DFT results

Formula, Symmetry, Case, Method, Remark, m_e* [m₀]
SrMn2(P2O7)2, P-1, -, r2SCAN+U, -, 2.60
LaLiCdAs2, P3m1, -, mTASK, -, 0.61
Li2AgBiBr6, R3, -, r²SCAN, doubtful, 0.68
anti-Ruddlesden–Popper Ba4As2O, I4/mmm, -, r2SCAN+rVV10, -, 0.29
C24H28N2O4, C2/c, 2 GPa, optB88-vdW, -, 1.47
Ba2Zn2F9, Pnma, -, HSE, -, 2.10
NaZrBr4, P2/m, -, r2SCAN+rVV10, -, 3.00
HgP2, R3m, -, r2SCAN+rVV10, -, 0.23
CsTlZn2Cl8, R-3, -, r2SCAN+rVV10, -, 1.40
HgTl2PbBr4, C2/m, under biaxial strain of -0.5% in the (100) plane, WC, -, 0.31
potassium nickel(IV) periodate, P312, -, r²SCAN, -, 5.10
C6H8Mn3O10P2, P2_1/c, -, r2SCAN+rVV10, -, 2.00
ScGaAlP3, C222, -, r2SCAN+rVV10, -, 0.54
KBiSTe, Cm, -, AK13, -, 0.63
Rb3TlTe4, Immm, -, r2SCAN+rVV10, -, 0.36
ordered KTa0.5Nb0.5O3, R3m, "m/n superlattice, m = 1, n = 1", SCAN, -, 0.64